{"formula": "trigonal MgLaFe₂Sb₂", "sg": "P3̄m1", "xc": "MS0", "remark": "doubtful", "unit-cell volume [Å³]": 125.4, "number of formula units Z": 1}